Compound	Space group	Theory	Correlation contribution to the cohesive energy [eV per atom]
NaSi2N3	Cmc21	derived from AFQMC on cohesion (with the RPA's size correction)	2.04